DFT results

[DFT-r2SCAN] tetragonal scandium palladium phosphide (ScPd₇P₂) (I4/mmm): energy above the convex hull = 30 meV per atom, atomization energy per atom = 4.65 eV atom⁻¹, density of states at the Fermi energy = 0.40 per eV per atom, band-structure Sommerfeld coefficient γ_band = 9.3 mJ/(mol K²), volumetric mass density = 9.20 g/cm^3
[DFT-r2SCAN] monoclinic molybdenum dioxide (MoO2): energy above the convex hull = 0.0 meV per atom, atomization energy per atom = 5.88 eV atom⁻¹, density of states at the Fermi energy = 0.16 per eV per atom, band-structure Sommerfeld coefficient γ_band = 1.14 mJ/(mol K²), volumetric mass density = 6.47 g/cm^3 [measured: cohesive energy = 6.03 eV per atom (atomization enthalpy at 298 K, from measured heats, thermochemical cycle), density = 6.5 g/cm³ (monoclinic (distorted rutile))]
[DFT-r2SCAN] tetragonal scandium nickel carbide (ScNiC₂) (P4/nmm): energy above the convex hull = 19 meV per atom, atomization energy per atom = 6.35 eV atom⁻¹, density of states at the Fermi energy = 0.42 per eV per atom, band-structure Sommerfeld coefficient γ_band = 3.92 mJ/(mol K²), volumetric mass density = 5.22 g/cm^3
[DFT-r2SCAN] monoclinic intermetallic Ca₃Ni₂Zn₄ (C2/m): energy above the convex hull = 63 meV per atom, atomization energy per atom = 2.59 eV atom⁻¹, density of states at the Fermi energy = 0.59 per eV per atom, band-structure Sommerfeld coefficient γ_band = 12.51 mJ/(mol K²), volumetric mass density = 4.66 g/cm^3
[r²SCAN+rVV10] monoclinic hafnium niobium selenide (HfNbSe₄) (C2/m): energy above the convex hull = 63 meV per atom, atomization energy per atom = 5.26 eV atom⁻¹, density of states at the Fermi energy = 0.39 per eV per atom, band-structure Sommerfeld coefficient γ_band = 5.58 mJ/(mol K²), volumetric mass density = 6.92 g/cm^3, ΔHf (incl. SOC) = -1.213 eV atom⁻¹
[r²SCAN+U] monoclinic Eu₂Co(BO₃)₂ (C2/m): energy above the convex hull = 82 meV per atom, density of states at the Fermi energy = 0.35 per eV per atom, band-structure Sommerfeld coefficient γ_band = 9.1 mJ/(mol K²), volumetric mass density = 6.41 g/cm^3
[DFT-r2SCAN] tetragonal intermetallic NbZnAl₂ (I4̄m2): energy above the convex hull = 95 meV per atom, atomization energy per atom = 4.08 eV atom⁻¹, density of states at the Fermi energy = 0.35 per eV per atom, band-structure Sommerfeld coefficient γ_band = 3.32 mJ/(mol K²), volumetric mass density = 5.65 g/cm^3
[DFT-r2SCAN] Mg2Pd9Cu (P4/mmm): energy above the convex hull = 16 meV per atom, atomization energy per atom = 4.01 eV atom⁻¹, density of states at the Fermi energy = 0.91 per eV per atom, band-structure Sommerfeld coefficient γ_band = 25.8 mJ/(mol K²), volumetric mass density = 9.99 g/cm^3